{"formula": "orthorhombic Ca8Cr7VO32(120) surface", "sg": "I222, no. 23", "xc": "BEEF-vdW, on RPBE's structures", "remark": "relaxed again to a volume 9% larger than its try's", "E_ads(H) from BEEF-vdW [eV]": -2.58}